First-principles data

With r2SCAN+rVV10, we obtain for a random solid solution of LaTe0.233Bi0.767 (Fm-3m) a mixing energy of -21.5 meV atom⁻¹, a regular-solution interaction parameter of -0.240 eV per shared site, a mass per unit volume of 7.64 g/cm^3 and a unit-cell volume increase over the Vegard value of 0.0 %.